Calculated properties

rhombohedral Ba2AuAt (R-3m, no. 166) | r2SCAN+rVV10 | conventional cell volume (hexagonal axes, Z = 3): 504.6 Å³
tetragonal Ni8B4H3 (P-42m, no. 111) | r2SCAN meta-GGA | cell volume (15 atoms): 109.8 Å³ | volume per atom: 7.320 Å³
cubic LiLuNiGe (F-43m, no. 216) | DFT (PBEsol) | conventional cell volume: 229.8 Å³ | number of formula units Z: 4
orthorhombic La2CuAuIn6 (Amm2, no. 38) | HSE06 hybrid DFT | unit-cell volume (Z = 2): 495.6 Å³
TiTaN2 (Pmmn) | r2SCAN meta-GGA | unit cell volume (Z = 2): 80.47 Å³ | volume per atom: 10.06 Å³
orthorhombic LiSe (Cmce, no. 64) | PET-OMat-S (machine-learned potential) | cell volume: 314.0 Å³ | number of atoms in the cell: 16
Ag3GaO3 (R32) | MACE-MPA-0 (machine-learned potential) | volume of the unit cell (hexagonal axes, Z = 3): 333.7 Å³ | volume per atom: 15.89 Å³
trigonal RaSr2Bi2 (P-3m1, no. 164) | r2SCAN+rVV10 | unit-cell volume (5 atoms): 228.3 Å³ | volume per atom: 45.66 Å³
CuHg3 (Pm-3m) | LAK | volume of the unit cell: 104.1 Å³ | number of atoms in the cell: 4 | volume per atom: 26.02 Å³
orthorhombic In2Al2PSb3 (Pmm2, no. 25) | TM | cell volume (8 atoms): 232.4 Å³
CSi7 (Amm2) | PET-OMat-S (machine-learned potential) | unit cell volume: 281.3 Å³ | number of formula units Z: 2 | volume per atom: 17.58 Å³
In2Ga3As5 (C2) | DFT (PBEsol) | conventional cell volume: 495.0 Å³ | number of atoms in the cell: 20
V2Cr4C3N3 (P3m1) | PET-OMat-S (machine-learned potential) | unit cell volume (Z = 1): 100.1 Å³
delta1-molybdenum mononitride | r2SCAN meta-GGA | unit cell volume (Z = 1): 20.14 Å³ | volume per atom: 10.07 Å³
monoclinic Y2C3N6 (C2/m, no. 12) | r2SCAN meta-GGA | cell volume (Z = 2): 280.4 Å³
trigonal RaP2O6 (P-31m, no. 162) | r2SCAN meta-GGA | cell volume: 109.8 Å³ | number of formula units Z: 1 | volume per atom: 12.20 Å³
cubic W2CoSi (F-43m, no. 216) | DFT (PBE) | cell volume: 222.9 Å³ | number of atoms in the cell: 16
hexagonal tungsten phosphide (P-6m2, no. 187) | vdW-DF-C09 | unit cell volume: 28.95 Å³ | number of formula units Z: 1
monoclinic indium tantalate | r2SCAN meta-GGA | conventional cell volume: 145.1 Å³ | number of atoms in the cell: 12
monoclinic Sn2CuO2Cl2 (C2/m, no. 12) | r2SCAN+rVV10 | unit cell volume: 261.8 Å³ | number of atoms in the cell: 14 | volume per atom: 18.70 Å³
trigonal Ta2HfNbCo6Al2 (P3m1, no. 156) | DFT (PBE) | unit cell volume (12 atoms): 162.5 Å³
Sb4GaP4As (Imm2) | r2SCAN meta-GGA | cell volume V (20 atoms): 532.3 Å³
orthorhombic NaZnAl (Pnma, no. 62) | DFT (PBEsol) | unit-cell volume: 237.0 Å³ | number of formula units Z: 4
rhombohedral cesium calcium phosphate (R3, no. 146) | r2SCAN+rVV10 | conventional cell volume (hexagonal axes): 441.0 Å³ | number of formula units Z: 3 | volume per atom: 21.00 Å³
Ir3O7 (P-1) | r2SCAN meta-GGA | unit cell volume (20 atoms): 218.4 Å³
rhombohedral Ca4Ag2InGa (R-3m, no. 166) | PET-MAD-S 1.6 (machine-learned potential) | volume of the conventional unit cell (hexagonal axes): 617.4 Å³ | number of formula units Z: 3
tetragonal zirconia (P4_2/nmc, no. 137) | DFT-LDA | unit-cell volume (6 atoms): 64.91 Å³
rhombohedral Sb (R-3m) | r2SCAN meta-GGA | cell volume (hexagonal axes, 6 atoms): 189.6 Å³
cubic perovskite ScRh3B | r2SCAN+rVV10 | unit cell volume (5 atoms): 67.95 Å³
hexagonal Cu2SiO3 (P6_3/m, no. 176) | r2SCAN meta-GGA | volume of the conventional unit cell (Z = 6): 467.3 Å³
tetragonal gold (I4/mmm, no. 139) | N12 | conventional cell volume (2 atoms): 34.97 Å³
1T-TiTe2 (P-3m1) | r2SCAN+rVV10 | unit cell volume: 82.16 Å³ | number of formula units Z: 1 | volume per atom: 27.39 Å³